Calculations on W5Ir2B14 (Cmcm) with time-dependent LDA yield a main EELS peak energy (TDDFT) of 26.3 eV.